{"compound": "fcc Ir", "space_group": "Fm-3m", "method": "PW91", "unit cell volume [Å³]": 58.63, "number of atoms in the cell": 4}
{"compound": "cubic CsHgCl3", "space_group": "Pm-3m", "method": "r2SCAN+rVV10", "unit cell volume (5 atoms) [Å³]": 147.3}